At the r2SCAN level, TbAgAs$_{2}$ (space group Pnma) shows a permittivity at 633 nm (ε1) of 12 and a permittivity at 633 nm (ε2) of 19.
According to HSE06, CaAgBi (space group P6$_{3}$/mmc) has a computed band gap with spin-orbit coupling of 0.00 eV.
At the r2SCAN level, Ba$_{3}$Ca$_{4}$Sn$_{4}$ (space group Immm) shows an electrons per atom (filled shells, Ba 5p) of 6.0, a band centre from the valence band top (filled shells, Ba 5p) of -13.99 eV, an electrons per atom (filled shells, Sn 5s) of 1.7, a band centre from the valence band top (filled shells, Sn 5s) of -6.60 eV, an electrons per atom (filled shells, Sn 5p) of 4.3 and a band centre from the valence band top (filled shells, Sn 5p) of -1.16 eV.
At the r2SCAN level, ScHfNiCu (space group F$\bar{4}$3m) shows a states at the Fermi level of 0.60 per eV per atom.
At the r2SCAN + SOC level, holes in barium zincate (space group Cmcm) shows a highest power factor over relaxation time (300 K) of 13 ×10¹⁰ W/(m K² s), a highest power factor over relaxation time (600 K) of 26 ×10¹⁰ W/(m K² s) and a highest power factor over relaxation time (900 K) of 43 ×10¹⁰ W/(m K² s).
According to r2SCAN, LaOsAl$_{4}$ (space group Pmma) ((010) plane strained biaxially by +2.4%, remaining dimensions unchanged) (remark: doubtful) has an energy relative to the unstrained cell of 12.97 meV/atom.
According to r2SCAN+rVV10, Mg$_{2}$CdTe$_{3}$ (space group Cc) has an elastic constant (C46) of -5.2 GPa.
According to HSE06, C$_{15}$H$_{16}$O$_{4}$S (space group P$\bar{1}$) has a computed least direct gap of 4.05 eV and a computed band gap with spin-orbit coupling of 4.05 eV.